First-principles data

LaCuPuS4 in P-1 / r2SCAN meta-GGA / energy above hull (E_hull): 33 meV atom⁻¹ / cohesive energy E_c: 5.01 eV per atom / mass density: 6.39 g/cm3 / heat of formation with spin-orbit effects included: -1.727 eV per atom